ζ-Mn<sub>2</sub>N (Pbcn) was studied in DFT-r2SCAN, where its 0 K compliance matrix element S<sub>11</sub> equals 5.50 1/TPa, its 0 K compliance matrix element S<sub>22</sub> equals 5.30 1/TPa, its 0 K compliance matrix element S<sub>33</sub> equals 5.37 1/TPa, its 0 K compliance matrix element S<sub>12</sub> equals -1.43 1/TPa, its 0 K compliance matrix element S<sub>13</sub> equals -0.80 1/TPa and its 0 K compliance matrix element S<sub>23</sub> equals -1.20 1/TPa. chalcopyrite ZnSnP<sub>2</sub> (I-42d) was studied in DFT-r2SCAN, where its sum of the 0 K compliance matrix elements S<sub>11</sub> and S<sub>12</sub> equals 8.81 1/TPa, its 0 K compliance matrix element S<sub>13</sub> equals -4.13 1/TPa and its 0 K compliance matrix element S<sub>33</sub> equals 12.7 1/TPa. hexagonal Ni<sub>2</sub>P was studied in DFT-r2SCAN, where its sum of the 0 K compliance matrix elements S<sub>11</sub> and S<sub>12</sub> equals 3.56 1/TPa, its 0 K compliance matrix element S<sub>13</sub> equals -2.17 1/TPa and its 0 K compliance matrix element S<sub>33</sub> equals 6.54 1/TPa.